Computed values

[PBEsol, quasi-harmonic to first order, at constant pressure, with the electrons' part, if any] hexagonal Mg2Ir3Ge in P6_3/mmc: heat capacity at constant pressure at 300 K by PBEsol = 147.6 J/(mol K)
[PBEsol, quasi-harmonic to first order, at constant pressure] Rh3Te4 in C2/m: heat capacity at constant pressure at 300 K by PBEsol = 172.9 J/(mol K)
[PBEsol, quasi-harmonic to first order, at constant pressure] hexagonal HfZr2S in P-6m2: heat capacity at constant pressure at 300 K by PBEsol = 95.6 J/(mol K)
[PBEsol, quasi-harmonic to first order, at constant pressure] CrB-type TiB: heat capacity at constant pressure at 300 K by PBEsol = 36.2 J/(mol K)